Compound & Space group & Method & Remark & Result \\
\hline
Au1 Mn1 & P4/nmm & DFT (PBEsol) & not the ground state & cell volume V (Z = 2) 61.52 Å³ \\
TiTaC2 & R-3m & DFT (r2SCAN) & - & cell volume V (hexagonal axes, Z = 3) 127.8 Å³ \\
NaMn2O4 & P21 & r2SCAN+U & - & cell volume V 139.4 Å³; number of formula units Z 2 \\
Ta1 Te4 & P4/mcc & r2SCAN+rVV10 & - & cell volume V (Z = 2) 294.3 Å³ \\
Pd3 Ti1 & I4/mmm & hybrid DFT (HSE06) & - & cell volume V (8 atoms) 118.2 Å³ \\
Li1 O2 Sc1 & I41/amd & rev-vdW-DF2 & - & cell volume V (Z = 4) 162.2 Å³ \\
Al4 As3 Sb1 & P-43m & HSEsol & - & cell volume V 191.9 Å³; number of formula units Z 1; volume per atom 23.99 Å³ \\
Mo1 W4 & Fmmm & DFT (PBEsol) & - & cell volume V 312.4 Å³; number of atoms in the cell 20 \\